Al₄AgCo₂ [R3̄m, No. 166], (112̄0)-oriented surface, 5.6 Å film by PBEsol+DMFT → largest lasting moment of a d shell in the paramagnet 0.710 μB, largest instantaneous moment of a d shell 1.476 μB, mass enhancement of the quasiparticles 1.887
GaCdSbTe [R3m, No. 160] by r²SCAN → shear modulus 23 GPa, Young's modulus 58 GPa
MgPt2Si2 [C2/m] by r²SCAN → bulk modulus 147 GPa
2H-YCuO2 [P63/mmc], +2.4% biaxial strain in the (10-10) plane by r²SCAN → calculated smallest direct gap 2.927 eV
IrTlCs₂I₆ [Fm3̄m, No. 225] by HSE → calculated band gap 2.25 eV
zinc monoarsenide [Imm2, No. 44] by r²SCAN → unscreened plasma energy of free electrons 5.60 eV, least unscreened plasma energy over polarisations 1.76 eV, lowest plasmon 15.07 eV, sunlight absorbed by an opaque piece 51 %, width of hyperbolic range 2.08 eV
Cu₂RhSr [R3̄m, No. 166] by r²SCAN → permittivity at 633 nm (ε1) -0.05, permittivity at 633 nm (ε2) 18
AgRh₂Y₃ [P4/mmm, No. 123], +1.5% biaxial strain in the (001) plane by SOGGA → mean in-plane stress, positive in tension 1.704 GPa
Fe5Zn [Cmmm] by vdW-DF-cx → net moment 1.85 μB per atom
CuP₁₀ [P1̄, No. 2], p-type transport by HSE06 with spin–orbit coupling → highest power factor over relaxation time (300 K) 12 ×10¹⁰ W/(m K² s), highest power factor over relaxation time (600 K) 15 ×10¹⁰ W/(m K² s), highest power factor over relaxation time (900 K) 17 ×10¹⁰ W/(m K² s)
PdNi₆Co [Fm3̄m, No. 225], double counting: fixed, bands: r2scan, kelvin: 600 by r2SCAN+DMFT at 600 K with a fixed double counting → magnetic ions' share of the states at the poorer edge of the gap by DMFT, taken as 0 if there is no gap or a wide band sets it 0.00 %
barium tetragermanate [P321, No. 150], -0.8% biaxial strain in the (11-20) plane by r²SCAN → calculated smallest direct gap 4.076 eV
non-crystalline Al₀.₇Zr₀.₂₄Si₀.₀₆O₀.₆₆N₀.₆₆ by r2SCAN+rVV10 (remark: a learned potential made the glass) → harmonic heat capacity (100 K) 0.185 J/(g K), harmonic heat capacity (150 K) 0.320 J/(g K), harmonic heat capacity (200 K) 0.439 J/(g K), harmonic heat capacity (250 K) 0.537 J/(g K), harmonic heat capacity (300 K) 0.614 J/(g K), harmonic heat capacity (400 K) 0.718 J/(g K)
Mn₂AgLaSr₃O₉ [P3, No. 143] by r2SCAN+U → shear modulus 60 GPa, Young's modulus 154 GPa
antiperovskite Ti₃AlN(110)/half-Heusler VFeSb(110) stack by r2SCAN+rVV10 → shortest distance across 2.25 Å, interface dipole -0.66 eV
YPt2In [P63/mmc] by r²SCAN → spin polarisation of the current, negative for the minority spin 0.00 %, lowest plasma frequency of any direction 4.29 eV, highest plasma frequency of any direction 5.05 eV, resistivity times mean free path 13.4 10⁻¹⁶ Ω m², resistivity times mean free path, along the best axis 12.2 10⁻¹⁶ Ω m², resistivity times mean free path, along the worst axis 16.8 10⁻¹⁶ Ω m²
RhRu₃Y₄ [Pmmm, No. 47] by r²SCAN → resistivity times mean free path along worst axis 11.2 ×10⁻¹⁶ Ω m²
C₄H₉Cl₃Sn [P2₁/m, No. 11] by r2SCAN+rVV10 → gap slope with pressure -72.5 meV/GPa, calculated gap slope with log volume 0.68 eV, calculated least direct gap slope with log volume 0.56 eV, hydrostatic bulk modulus 9.3 GPa
praseodymium tetraboride [P4/mbm, No. 127] by r²SCAN → permittivity at 633 nm (ε1) 1.2, permittivity at 633 nm (ε2) 8.2
Zn₅Rh₆Cr [Cmmm, No. 65] by r²SCAN → mean Bader basin volume (Cr) 9.6 Å³, mean Bader basin volume (Rh) 16.3 Å³, mean Bader basin volume (Zn) 10.5 Å³
NiAgS₄ [P2/c, No. 13] by r²SCAN → interband ε2 (3 eV) 8.7, interband ε2 (5 eV) 5.2
MnTlCsBr₄ [P2₁/m, No. 11] by HSE → sizes of the largest moments within atomic spheres (Mn) 4.38 μB
zircon-type lutetium orthovanadate, at 300 K by r²SCAN → lattice thermal conductivity 6.9 W/(m K), isotopically pure lattice thermal conductivity 6.9 W/(m K), lattice thermal conductivity in 100 nm grains 4.9 W/(m K), lattice thermal diffusivity 2.9 mm²/s, isochoric heat capacity 2.41 MJ/(m³ K), heat capacity weighted anharmonic linewidth percent of frequency 2.3 [lab value: thermal conductivity = 8 W/(m K) (single crystal, along c, undoped, approximate literature average)]
ZnPtNi [C2/m, No. 12] by r²SCAN → plasma frequency 5.16 eV, rms Fermi velocity 5.12 ×10⁵ m/s, resistivity times mean free path 11.9 ×10⁻¹⁶ Ω m², lowest plasma frequency 4.66 eV, highest plasma frequency 5.62 eV, resistivity times mean free path along best axis 11.1 ×10⁻¹⁶ Ω m²
Ni₂Ra₂CsF₉ [R3m, No. 160] by r2SCAN+U → electron mass (in the ab plane) 8.6 m_e
Ru₂TiSc [P4/mmm, No. 123] by r²SCAN → resistivity times mean free path along worst axis 11.8 ×10⁻¹⁶ Ω m²
Sr₂Sn(Se₄)(OH)₆·6H₂O [P1̄, No. 2] by r2SCAN+rVV10 → electrons per atom (filled shells, Sn 5s) 0.7, band centre from the valence band top (filled shells, Sn 5s) -8.81 eV, electrons per atom (filled shells, Sn 5p) 1.0, band centre from the valence band top (filled shells, Sn 5p) -6.19 eV, electrons per atom (filled shells, O 2p) 5.1, band centre from the valence band top (filled shells, O 2p) -4.95 eV
FeCoSe₄ [P2₁/c, No. 14] by r2SCAN with spin–orbit coupling → spin magnetisation 0.12 T
Sr2LuRuO6 [P21/c] by r²SCAN → energy above hull 0.0 meV/atom, cohesive energy 5.87 eV/atom, density 6.81 g/cm³
TaInY₂O₇ [Ama2, No. 40] by MACE-MPA-0 (machine-learned potential) → lowest optical phonon at the zone centre (negative if imaginary) 37.75 cm⁻¹
Nb₃SIBr₆ [P3m1, No. 156] by r2SCAN+rVV10 → exfoliation energy 18.6 meV/Å², exfoliation energy 76 meV/atom, layer step in vacuum level 1.06 eV, layer thickness between outermost nuclei 3.43 Å, layer strain when freed 0.0 %
Sr5N2Se2 [C2/m], +3% biaxial strain in the (001) plane by GGA-PBEsol → volume 26.7 Å³ per atom